{"compound": "Nb2Ni3Ga", "space_group": "P63/mmc", "system": "(11-20) surface", "method": "r2SCAN", "remark": "on (11−20), S nearest to Nb and Ni, H to Nb", "DFT-r2SCAN reaction barrier for H2S dissociation from the adsorbed molecular precursor [eV]": 0.06, "energy of the H2S dissociation transition state with the r2SCAN functional [eV]": -0.926}
{"compound": "Rb7Al6Si6", "space_group": "Fmmm", "method": "PBEsol", "magnetic moment [Bohr magnetons per atom]": 0.0}
{"compound": "K3CrPu2Se6", "space_group": "C2/m", "method": "r2SCAN+rVV10", "closest Cr–Se contact distance [Å]": 2.65, "closest Pu–Se contact distance [Å]": 2.90, "closest K–Se contact distance [Å]": 3.22}
{"compound": "KAgF2", "space_group": "R-3m", "method": "SCAN+rVV10", "formation energy [eV per atom]": -2.0}
{"compound": "melt-quenched amorphous GaSbTeSe (atomic ratio Ga:Sb:Te:Se = 12:30:25:33)", "method": "r2SCAN+rVV10", "remark": "a learned potential made the glass", "volumetric mass density [g/cm3]": 5.384, "modulus of elasticity [GPa]": 22.7, "average coordination number": 2.77, "mean bond length ⟨d⟩ [Å]": 2.679, "formation energy [eV per atom]": -0.216}
{"compound": "ZrC (100) grown on Cu (100)", "method": "r2SCAN+rVV10", "interfacial work of separation [J/m2]": 2.49, "d_min (film–substrate) [Å]": 2.02, "contact potential Vc [eV]": -0.469}
{"compound": "melt-quenched amorphous Si–La–Al–O (20.1 at.% Si, 12.9 at.% La, 2.9 at.% Al and 64 at.% O)", "method": "r2SCAN+rVV10", "remark": "a learned potential made the glass", "density d [g/cm3]": 4.09}
{"compound": "NiAs-type aluminium arsenide", "system": "uniaxial [0001] strain of +2%, laterally clamped", "method": "GFN1-xTB (tight binding)", "remark": "doubtful: it relaxed to a cell whose proportions differ from the given one's by over 8%", "frequency of the lowest Γ-point optical mode (negative values denote imaginary frequencies) [cm-1]": 105.6}
{"compound": "amorphous HfSiO4 with a crystalline Ni overlayer", "method": "r2SCAN with HSE06 band edges", "remark": "a learned potential made the glass; doubtful", "hole Schottky barrier [eV]": 4.053}
{"compound": "MoSeS", "space_group": "P-3m1", "system": "S on Mo's site, in the growth that favours it most", "method": "r2SCAN+rVV10 with HSE06 band edges", "remark": "further charges may be stable", "midgap formation energy [eV]": 3.70}
{"compound": "RbIn(PO4)(OH)", "space_group": "P43212", "method": "r2SCAN shifted to the HSE06 gap", "zero-frequency electronic refractive index": 1.61, "high-frequency relative permittivity": 2.61, "real refractive index (589 nm)": 1.63, "Δn(λ → ∞)": 0.004, "589 nm birefringence": 0.004, "Vd": 65}
{"compound": "Cu (100) grown on tetragonal ZrO2 (001)", "method": "r2SCAN+rVV10", "remark": "this method failed a lab check: work of separation", "interfacial work of separation [J/m2]": 1.15}
{"compound": "Ni2Ge3O8 (110)", "space_group": "C2/m", "system": "terminated by O over O and Ni", "method": "r2SCAN+U", "offset of occupied surface levels above the VB edge [eV]": 0.38, "direction-averaged surface stress (tensile positive) [N/m]": 0.9}
{"compound": "skippenite (Bi2TeSe2)", "system": "300 K", "method": "r2SCAN+rVV10", "frequency below which phonons contribute 50% of κL [cm-1]": 28, "frequency below which phonons contribute 90% of κL [cm-1]": 86}
{"compound": "Sr4Ru4O11", "space_group": "P1", "system": "300 K", "method": "r2SCAN", "lattice thermal conductivity along the a axis within a single 100 nm grain [W/(m K)]": 1.6, "κL ∥ b (within one 100 nm grain) [W/(m K)]": 1.7, "κL ∥ c (within one 100 nm grain) [W/(m K)]": 1.6}
{"compound": "Ni9Al3C", "space_group": "P4/mmm", "method": "r2SCAN", "reflectivity (450 nm) [%]": 51, "reflectivity (550 nm) [%]": 55, "reflectivity (633 nm) [%]": 62, "reflectivity (650 nm) [%]": 63}